With r2SCAN meta-GGA, we obtain for the MgRh/α-Ga2O3(11-20) metal-semiconductor junction an interface energy of -0.52 J/m².

With r2SCAN+rVV10 with HSE06 band edges, we obtain for FePt(001)/Bi2SiO5(100) (remark: this method failed a lab check: a barrier's change between two metals on one substrate) an electron barrier of 1.36 eV and a hole barrier of 2.37 eV.

Calculations on Mg vacancy in MgCN2 [R-3m] with r2SCAN with HSE06 band edges (remark: further charges may be stable) yield a unpaired electrons (charge -1) of 1 and a unpaired electrons (charge -2) of 0.00.

With r2SCAN meta-GGA, we obtain for the barium erbium oxide Ba3Er4O9 [R32] a strongest Raman line of 326 cm-1 and a mean electronic permittivity of 3.92.

Calculations on RbHI [C2/m] with r2SCAN+rVV10 shifted to the HSE06 gap yield a refractive index at 589 nm (at 41° from a) of 1.65, a refractive index at 589 nm (along b) of 1.65 and a refractive index at 589 nm (at 37° from c) of 1.68.

With PET-MAD-S 1.6 (machine-learned potential), we obtain for the radium cadmium antimonide RaCd2Sb2 [P-3m1] (at p = 4 GPa) (remark: without LO-TO splitting) a highest zone-center phonon of 156 cm⁻¹.

With r2SCAN+rVV10, we obtain for the (110) face of manganese aluminum silicide Mn2AlSi [P4/mmm] (4.1-Å-thick slab) a surface energy of 1.33 J/m².

Calculations on V6IrAu intermetallic [Pm-3] with rev-vdW-DF2 yield a density of states within about 0.4 eV of the Fermi level of 1.084 states/eV per atom.

Calculations on the (010) surface of La2ZnIrO6 [P21/c] (ending in half a plane of O over half a plane of O, La, O, ZnIr, O, La, 2 O, 2 O and La, from the bulk band edges) with HSE06 hybrid DFT yield a surface ionization energy of 4.95 eV.

With r2SCAN meta-GGA, we obtain for Co3PtPd intermetallic [R3m] (↑↓↑↓ spin stacking of (11-20) planes) a density of 12.00 g/cm³ and a mean distance to the nearest neighbour of 2.524 Å.

With r2SCAN meta-GGA, we obtain for Ta3Nb4W intermetallic [P4/mmm] a shear modulus of 49.1 GPa, a Young's modulus of 136 GPa, a Poisson ratio of 0.39, a density of 12.9 g/cm³, a hydrostatic bulk modulus of 201 GPa and a universal anisotropy index of 0.20.

Calculations on the molybdenum aluminum ruthenium nitride Mo4AlRuN2 [P-6m2] (1/1 superlattice) with DFT (PBEsol) yield a density of states within about 0.4 eV of the Fermi level of 0.672 states/eV per atom.